DFT results

Calculations on GaSc₂B₂P₄N [Imm2, orthorhombic] with r2SCAN meta-GGA yield a unit cell volume of 324.7 Å³ and a number of formula units Z of 2. With r²SCAN+rVV10, we obtain for Hg₂GeSe₄ [I4̄, tetragonal] a volume of the conventional unit cell (Z = 2) of 369.7 Å³. Calculations on Hf₂Ni [I4/mcm, tetragonal] with PET-OMat-S (machine-learned potential) yield a cell volume (12 atoms) of 214.1 Å³. Calculations on SnGe₄Se₅ [Cm, monoclinic] with DFT (PBEsol) yield a conventional cell volume (20 atoms) of 456.4 Å³. Calculations on (N2H6)(AsF3)F2 [Pnn2] with r2SCAN meta-GGA yield a cell volume (Z = 4) of 538.7 Å³. With GFN1-xTB (tight binding), we obtain for Ti₂Se₃ [R3̄m, rhombohedral] a cell volume (hexagonal axes) of 299.7 Å³, a number of formula units Z of 3 and a volume per atom of 19.98 Å³. With DFT (PBEsol), we obtain for Ti₄NiGe₃ [I4/mcm, tetragonal] a cell volume V of 469.0 Å³ and a number of formula units Z of 4. Calculations on hcp Ag [P63/mmc] with EAM (force field) yield a cell volume V (2 atoms) of 34.20 Å³. With r2SCAN meta-GGA, we obtain for Ba₉W₇O₂₇ [R3̄m, rhombohedral] a unit-cell volume (hexagonal axes, 129 atoms) of 1788 Å³. With r2SCAN meta-GGA, we obtain for Ba₂SrSn₂Sb₄ [C2/m, monoclinic] a unit cell volume of 651.5 Å³, a number of formula units Z of 2 and a volume per atom of 36.19 Å³. Calculations on Ta₄SnC₂As [P6̄m2, hexagonal] with r2SCAN meta-GGA yield a volume of the conventional unit cell of 119.8 Å³ and a number of formula units Z of 1. Calculations on Y₄PSb₃ [Cmmm, orthorhombic] with DFT-LDA yield a conventional cell volume (16 atoms) of 417.1 Å³ and a volume per atom of 26.07 Å³.